Calculated properties

Eliashberg theory (on r²SCAN's linear response, with PBEsol's spin-orbit correction) run on Nb1 Ta1 W1 [Fmm2, No. 42] finished: coherence length without defects in r2SCAN, with any correction for spin-orbit coupling = 201 nm, product of λ and the phonons' mean square energy = 198 meV², logarithmic mean energy of the phonons that couple in r2SCAN, with any correction for spin-orbit coupling = 15.2 meV